Calculated properties

## CuPd2Sr3 in Pnma, orthorhombic, (1 0 1)-oriented surface
RPBE results
RPBE ΔE_ads(*N): 0.35 eV